First-principles data

- Ag₂CuPt₃ (space group P3̄1m, trigonal): r2SCAN unit cell volume (Z = 2) 183.1 Å³, volume per atom 15.26 Å³
- Na₃CoB₂O₆ (space group P1̄, triclinic): PBEsol unit cell volume 118.9 Å³, number of atoms in the cell 12, volume per atom 9.910 Å³
- SnAgAu (space group Imm2, orthorhombic): r2SCAN unit cell volume 130.1 Å³, number of formula units Z 2, volume per atom 21.69 Å³
- IrLaCa₃ (space group C2/m, monoclinic): r2SCAN unit cell volume 694.6 Å³, number of atoms in the cell 20
- TaSiAs (space group P4/nmm, tetragonal): r2SCAN unit cell volume (Z = 2) 96.52 Å³
- Au₃V₂P₃ (space group Pmmn, orthorhombic): r2SCAN+rVV10 unit cell volume 1213 Å³, number of atoms in the cell 80
- VNbTa₄C₄ (space group C2/m, monoclinic): PBE unit cell volume 249.9 Å³, number of formula units Z 2
- MgAu6Zn5 (space group Immm): PBEsol unit cell volume (Z = 2) 374.4 Å³
- Ti₃Ga₂O₈ (space group P3̄m1, trigonal): r2SCAN unit cell volume 342.7 Å³, number of formula units Z 2
- ScLiSe₂ (space group R3̄m, rhombohedral): r2SCAN+rVV10 unit cell volume (hexagonal axes, 12 atoms) 243.8 Å³, volume per atom 20.32 Å³
- LiZnP (space group F-43m): LDA unit cell volume 175.1 Å³, number of formula units Z 4
- NaMgSb (space group P4/nmm): HSE06 unit cell volume 165.1 Å³, number of formula units Z 2
- Al₃InAs₄ (space group R3m, rhombohedral): LDA unit cell volume (hexagonal axes) 564.6 Å³, number of formula units Z 3, volume per atom 23.53 Å³
- SrNi2Al9 (space group P6/mmm): PBE unit cell volume (Z = 1) 213.4 Å³
- Gd₄K₆O₉ (space group C2/m, monoclinic): r2SCAN unit cell volume (Z = 2) 659.7 Å³, volume per atom 17.36 Å³
- BaSrTi2O6 (space group Amm2): PBEsol unit cell volume 245.6 Å³, number of atoms in the cell 20, volume per atom 12.28 Å³
- AlGa₃N₄ (space group R3m, rhombohedral): GFN1-xTB (tight binding) unit cell volume (hexagonal axes) 306.7 Å³, number of atoms in the cell 24
- AlGaSb₂ (space group P4̄m2, tetragonal): PBE unit cell volume (4 atoms) 120.6 Å³, volume per atom 30.15 Å³
- InCo₂Ta (space group Fm3̄m, cubic): PBEsol unit cell volume (Z = 4) 224.7 Å³
- Ba3La6CoCu2 (space group P-31m): PBEsol unit cell volume 432.7 Å³, number of formula units Z 1, volume per atom 36.06 Å³
- Al₂RhTi (space group P3m1, trigonal): r2SCAN unit cell volume (Z = 1) 61.23 Å³
- Nb₂C (space group P3̄m1, trigonal): SevenNet-0 (machine-learned potential) unit cell volume (3 atoms) 42.97 Å³
- Sr₂AsAt (space group R3̄m, rhombohedral): r2SCAN unit cell volume (hexagonal axes) 450.0 Å³, number of atoms in the cell 12
- Rh₃LuC (space group Pm3̄m, cubic): r2SCAN unit cell volume 70.54 Å³, number of formula units Z 1, volume per atom 14.11 Å³